DFT results

With r2SCAN meta-GGA, we obtain for RbDy(SO4)2 (Pnna) a Cv (T = 50 K) of 47 J/(mol K), a Cv (T = 100 K) of 101 J/(mol K), a Cv (T = 200 K) of 161 J/(mol K), a Cv (T = 298 K) of 198 J/(mol K), a Cv (T = 600 K) of 258 J/(mol K) and a Cv (T = 1000 K) of 282 J/(mol K).

Calculations on SrSc(BO3)2 (R-3) with r2SCAN meta-GGA yield a Cv (T = 50 K) of 35 J/(mol K), a Cv (T = 100 K) of 83 J/(mol K), a Cv (T = 200 K) of 141 J/(mol K), a Cv (T = 298 K) of 172 J/(mol K), a Cv (T = 600 K) of 218 J/(mol K) and a Cv (T = 1000 K) of 236 J/(mol K).

Calculations on Sn3GeO5 (P2_1) with r2SCAN meta-GGA yield a Cv (T = 50 K) of 51.3 J/(mol K), a Cv (T = 100 K) of 99.9 J/(mol K), a Cv (T = 200 K) of 155.7 J/(mol K), a Cv (T = 298 K) of 182.7 J/(mol K), a Cv (T = 600 K) of 211.5 J/(mol K) and a Cv (T = 1000 K) of 219.6 J/(mol K).

Calculations on BaCu2GeS4 (P3_121) with r2SCAN meta-GGA yield a Cv (T = 50 K) of 59.2 J/(mol K), a Cv (T = 100 K) of 117.6 J/(mol K), a Cv (T = 200 K) of 167.2 J/(mol K), a Cv (T = 298 K) of 183.2 J/(mol K), a Cv (T = 600 K) of 195.2 J/(mol K) and a Cv (T = 1000 K) of 197.6 J/(mol K).

With r2SCAN meta-GGA, we obtain for YNi4As2 (P4_2/mnm) a Cv (T = 50 K) of 39.9 J/(mol K), a Cv (T = 100 K) of 105.7 J/(mol K), a Cv (T = 200 K) of 151.9 J/(mol K), a Cv (T = 298 K) of 163.8 J/(mol K), a Cv (T = 600 K) of 171.5 J/(mol K) and a Cv (T = 1000 K) of 173.6 J/(mol K).

Calculations on ZrNb2C2 (Immm) with r2SCAN meta-GGA yield a Cv (T = 50 K) of 12.0 J/(mol K), a Cv (T = 100 K) of 40.5 J/(mol K), a Cv (T = 200 K) of 75.5 J/(mol K), a Cv (T = 298 K) of 95.0 J/(mol K), a Cv (T = 600 K) of 115.5 J/(mol K) and a Cv (T = 1000 K) of 121.0 J/(mol K).

With r²SCAN+rVV10, we obtain for Sr2GeSe2S2 (Ama2) a Cv (T = 50 K) of 61.6 J/(mol K), a Cv (T = 100 K) of 113.4 J/(mol K), a Cv (T = 200 K) of 151.9 J/(mol K), a Cv (T = 298 K) of 163.1 J/(mol K), a Cv (T = 600 K) of 171.5 J/(mol K) and a Cv (T = 1000 K) of 173.6 J/(mol K).

Calculations on YZr4O9 (P1) with r2SCAN meta-GGA yield a Cv (T = 50 K) of 31 J/(mol K), a Cv (T = 100 K) of 101 J/(mol K), a Cv (T = 200 K) of 214 J/(mol K), a Cv (T = 298 K) of 272 J/(mol K), a Cv (T = 600 K) of 326 J/(mol K) and a Cv (T = 1000 K) of 340 J/(mol K).

With r²SCAN+U, we obtain for NiPtHfO6 (P42nm) a Cv (T = 50 K) of 27.0 J/(mol K), a Cv (T = 100 K) of 69.3 J/(mol K), a Cv (T = 200 K) of 135.0 J/(mol K), a Cv (T = 298 K) of 171.0 J/(mol K), a Cv (T = 600 K) of 207.9 J/(mol K) and a Cv (T = 1000 K) of 217.8 J/(mol K).

With r2SCAN meta-GGA, we obtain for Na2TeO3 (P21/c) a Cv (T = 50 K) of 27.6 J/(mol K), a Cv (T = 100 K) of 67.8 J/(mol K), a Cv (T = 200 K) of 106.8 J/(mol K), a Cv (T = 298 K) of 124.2 J/(mol K), a Cv (T = 600 K) of 141.6 J/(mol K) and a Cv (T = 1000 K) of 146.4 J/(mol K).

Calculations on KVOF4 (P2_1/c) with r2SCAN meta-GGA yield a Cv (T = 50 K) of 40.6 J/(mol K), a Cv (T = 100 K) of 79.1 J/(mol K), a Cv (T = 200 K) of 120.4 J/(mol K), a Cv (T = 298 K) of 140.7 J/(mol K), a Cv (T = 600 K) of 163.1 J/(mol K) and a Cv (T = 1000 K) of 170.1 J/(mol K).

Calculations on Ca3Ir4Ge4 (I-43m) with r2SCAN meta-GGA yield a Cv (T = 50 K) of 92 J/(mol K), a Cv (T = 100 K) of 184 J/(mol K), a Cv (T = 200 K) of 243 J/(mol K), a Cv (T = 298 K) of 260 J/(mol K), a Cv (T = 600 K) of 271 J/(mol K) and a Cv (T = 1000 K) of 273 J/(mol K).

With r2SCAN meta-GGA, we obtain for α-CsHF2 (I4/mcm) a Cv (T = 50 K) of 38.0 J/(mol K), a Cv (T = 100 K) of 56.4 J/(mol K), a Cv (T = 200 K) of 65.6 J/(mol K), a Cv (T = 298 K) of 71.2 J/(mol K), a Cv (T = 600 K) of 84.8 J/(mol K) and a Cv (T = 1000 K) of 92.8 J/(mol K). In experiments on it, the heat capacity is 87.3 J/(mol K) (single crystal, 298 K).

Calculations on TaMoO4 (I4_1md) with r²SCAN+U yield a Cv (T = 50 K) of 16.8 J/(mol K), a Cv (T = 100 K) of 47.4 J/(mol K), a Cv (T = 200 K) of 91.2 J/(mol K), a Cv (T = 298 K) of 114.6 J/(mol K), a Cv (T = 600 K) of 138.6 J/(mol K) and a Cv (T = 1000 K) of 145.2 J/(mol K).

With r²SCAN+U, we obtain for BaFe(SO4)2 (P-1) a Cv (T = 50 K) of 49 J/(mol K), a Cv (T = 100 K) of 104 J/(mol K), a Cv (T = 200 K) of 162 J/(mol K), a Cv (T = 298 K) of 199 J/(mol K), a Cv (T = 600 K) of 258 J/(mol K) and a Cv (T = 1000 K) of 282 J/(mol K).

With r2SCAN meta-GGA, we obtain for MgSe2O7 (P-1) a Cv (T = 50 K) of 36 J/(mol K), a Cv (T = 100 K) of 81 J/(mol K), a Cv (T = 200 K) of 144 J/(mol K), a Cv (T = 298 K) of 178 J/(mol K), a Cv (T = 600 K) of 223 J/(mol K) and a Cv (T = 1000 K) of 239 J/(mol K).

Calculations on LaTiAsO2 (Cmcm) with r2SCAN meta-GGA yield a Cv (T = 50 K) of 21.0 J/(mol K), a Cv (T = 100 K) of 56.5 J/(mol K), a Cv (T = 200 K) of 93.5 J/(mol K), a Cv (T = 298 K) of 107.5 J/(mol K), a Cv (T = 600 K) of 120.0 J/(mol K) and a Cv (T = 1000 K) of 123.0 J/(mol K).

Calculations on CuSbO3F (P-1) with r2SCAN meta-GGA yield a Cv (T = 50 K) of 18.6 J/(mol K), a Cv (T = 100 K) of 49.8 J/(mol K), a Cv (T = 200 K) of 92.4 J/(mol K), a Cv (T = 298 K) of 115.2 J/(mol K), a Cv (T = 600 K) of 138.6 J/(mol K) and a Cv (T = 1000 K) of 145.2 J/(mol K).

Calculations on LaNiB3O7 (Cmme) with r²SCAN+U yield a Cv (T = 50 K) of 16 J/(mol K), a Cv (T = 100 K) of 52 J/(mol K), a Cv (T = 200 K) of 120 J/(mol K), a Cv (T = 298 K) of 173 J/(mol K), a Cv (T = 600 K) of 251 J/(mol K) and a Cv (T = 1000 K) of 280 J/(mol K).

With r2SCAN meta-GGA, we obtain for GdTa3O9 (C2/m) a Cv (T = 50 K) of 39 J/(mol K), a Cv (T = 100 K) of 101 J/(mol K), a Cv (T = 200 K) of 194 J/(mol K), a Cv (T = 298 K) of 244 J/(mol K), a Cv (T = 600 K) of 299 J/(mol K) and a Cv (T = 1000 K) of 315 J/(mol K).

With r²SCAN+U, we obtain for BaFe4O7 (P6_3/m) a Cv (T = 50 K) of 37 J/(mol K), a Cv (T = 100 K) of 100 J/(mol K), a Cv (T = 200 K) of 190 J/(mol K), a Cv (T = 298 K) of 234 J/(mol K), a Cv (T = 600 K) of 280 J/(mol K) and a Cv (T = 1000 K) of 292 J/(mol K).

With r2SCAN meta-GGA, we obtain for SrPd2P2 (I4/mmm) a Cv (T = 50 K) of 43.5 J/(mol K), a Cv (T = 100 K) of 81.5 J/(mol K), a Cv (T = 200 K) of 109.0 J/(mol K), a Cv (T = 298 K) of 117.0 J/(mol K), a Cv (T = 600 K) of 122.5 J/(mol K) and a Cv (T = 1000 K) of 124.0 J/(mol K).

With r2SCAN meta-GGA, we obtain for NiCr2Se4 (C2/m) a Cv (T = 50 K) of 43.4 J/(mol K), a Cv (T = 100 K) of 107.8 J/(mol K), a Cv (T = 200 K) of 151.9 J/(mol K), a Cv (T = 298 K) of 163.8 J/(mol K), a Cv (T = 600 K) of 171.5 J/(mol K) and a Cv (T = 1000 K) of 173.6 J/(mol K).

Calculations on MgTi3N (Pm-3m) with r2SCAN meta-GGA yield a Cv (T = 50 K) of 12.5 J/(mol K), a Cv (T = 100 K) of 47.0 J/(mol K), a Cv (T = 200 K) of 87.5 J/(mol K), a Cv (T = 298 K) of 104.0 J/(mol K), a Cv (T = 600 K) of 118.5 J/(mol K) and a Cv (T = 1000 K) of 122.5 J/(mol K).